{"compound": "Sc2SnSe", "space_group": "R-3m", "method": "r2SCAN", "remark": "doubtful: it relaxed to a cell whose proportions differ from the given one's by over 8%", "cell volume (hexagonal axes, Z = 3) [Å³]": 275.7, "volume per atom [Å³]": 22.98}
{"compound": "Tl4O(CO3)", "space_group": "P21/m", "method": "r2SCAN", "cell volume (18 atoms) [Å³]": 361.6}
{"compound": "Ca2Ni3CuSiGe", "space_group": "P3m1", "method": "r2SCAN", "cell volume [Å³]": 138.7, "number of atoms in the cell": 8}
{"compound": "Cs6NiCdO2", "space_group": "P-6m2", "method": "MACE-MPA-0 (machine-learned potential)", "cell volume (Z = 1) [Å³]": 491.6}
{"compound": "LiRu2Sn", "space_group": "Fm-3m", "method": "r2SCAN", "cell volume [Å³]": 235.8, "number of atoms in the cell": 16, "volume per atom [Å³]": 14.74}
{"compound": "Hf2SnTe6", "space_group": "C2/m", "method": "BEEF-vdW", "cell volume (18 atoms) [Å³]": 624.8}
{"compound": "SrZnOTe", "space_group": "Cmc21", "method": "MACE-MPA-0+D3(BJ) (machine-learned potential)", "cell volume (Z = 4) [Å³]": 368.0}
{"compound": "η-Ti3Cu3O", "method": "r2SCAN", "cell volume [Å³]": 1392, "number of atoms in the cell": 112, "volume per atom [Å³]": 12.43}
{"compound": "zinc-blende GaP", "method": "PBEsol", "cell volume (8 atoms) [Å³]": 160.5}
{"compound": "IrAg", "space_group": "P-3m1", "method": "r2SCAN", "cell volume (Z = 39) [Å³]": 1207}
{"compound": "Ba2ZrSnO6", "space_group": "P4/mmm", "method": "MACE-MPA-0 (machine-learned potential)", "cell volume (Z = 1) [Å³]": 150.4, "volume per atom [Å³]": 15.04}
{"compound": "Sr2Pt3Al5", "space_group": "Cmc21", "method": "r2SCAN", "cell volume (Z = 4) [Å³]": 792.0}